Simulation summary

With r²SCANh, of the electrons alone, at long wavelengths, we obtain for barium zirconium oxide (BaZr2O5) (space group #62) a n_max − n_min of 0.011 and an index of refraction (n) of 1.951.